First-principles data

With PBEsol+DMFT, we obtain for Y2Co8SiGe in Immm, orthorhombic an electronic specific heat coefficient Cel/T of 164.3 mJ/(mol K²).